Hf4CO (space group I41md) by r²SCAN -> unit cell volume 378.0 Å³, number of atoms in the cell 24, volume per atom 15.75 Å³